{"formula": "Fe8Co(310) slab", "sg": "I4/mmm, no. 139", "xc": "r²SCAN", "E_vac − EF [eV]": 4.00}
{"formula": "Al2O3(01-12) [R-3c] on top of ZnO2H2(001) [P212121]", "xc": "r²SCAN+rVV10", "W_sep [J m⁻²]": 2.09, "shortest interfacial contact distance [angstrom]": 1.86, "interface dipole potential [eV]": 0.55}
{"formula": "BaAg4Ge2", "sg": "Cmmm, no. 65", "xc": "r²SCAN", "width of the photon-energy range with hyperbolic dispersion [eV]": 0.00, "mean imaginary part of the interband dielectric function from 800 to 2500 nm": 26}
{"formula": "Mn5Co3", "sg": "Cmmm, no. 65", "xc": "r²SCAN", "volume per atom [Å³/atom]": 12.2}
{"formula": "MgPt5", "sg": "Cmmm, no. 65", "case": "ε_[100] = +1.5%, uniaxial", "xc": "mBEEF", "theoretical Eg [eV]": 0.00}
{"formula": "Pd2SI2", "sg": "I41/amd, no. 141", "xc": "r²SCAN+rVV10", "Pd 4d electron count per atom (filled states)": 9.0, "centroid of the occupied Pd 4d PDOS (E_VBM = 0) [eV]": -2.47, "S 3p electron count per atom (filled states)": 4.4, "centroid of the occupied S 3p PDOS (E_VBM = 0) [eV]": -4.12, "I 5p electron count per atom (filled states)": 5.1, "centroid of the occupied I 5p PDOS (E_VBM = 0) [eV]": -2.52}
{"formula": "Mn2Cd5Ga", "sg": "Pbam, no. 55", "xc": "PET-OMat-S (machine-learned potential)", "lowest Γ-point phonon frequency excluding acoustic modes (imaginary reported as negative) [cm⁻¹]": 32.02}
{"formula": "WMo2O6(110) slab", "sg": "P42/mnm, no. 136", "xc": "r²SCAN", "surface energy γ [J m⁻²]": 1.14}
{"formula": "V5Fe6Ni", "sg": "Immm", "xc": "r²SCAN with spin–orbit coupling", "magneto-crystalline anisotropy energy density K_MCA [MJ/m³]": 0.18, "magnetocrystalline energy [meV per magnetic atom]": 0.014, "anisotropy field [T]": 0.88, "dimensionless magnetic hardness (κ)": 0.91, "upper limit of the energy product [kJ/m³]": 55, "total spin magnetisation (μ₀M_spin) [T]": 0.53}
{"formula": "Bi(SO4)(OH)", "sg": "P21/c", "xc": "r²SCAN", "volume per atom [Å³/atom]": 11.6}
{"formula": "Fe3CoP4", "sg": "Pm, no. 6", "xc": "r²SCAN", "elastic stiffness C44 [GPa]": 160, "elastic stiffness C55 [GPa]": 155, "elastic stiffness C66 [GPa]": 152, "elastic stiffness C15 [GPa]": 0.7, "elastic stiffness C25 [GPa]": 4.0, "elastic stiffness C35 [GPa]": 1.6}
{"formula": "Ba4PtO6", "sg": "R-3c, no. 167", "case": "electron carriers", "xc": "r²SCAN with spin–orbit coupling", "Seebeck coefficient at 900 K and a carrier concentration of 1e+18 cm⁻³ [μV K⁻¹]": -789, "Seebeck coefficient at 900 K and a carrier concentration of 1e+19 cm⁻³ [μV K⁻¹]": -591, "Seebeck coefficient at 900 K and a carrier concentration of 1e+20 cm⁻³ [μV K⁻¹]": -392, "Seebeck coefficient at 900 K and a carrier concentration of 1e+21 cm⁻³ [μV K⁻¹]": -190}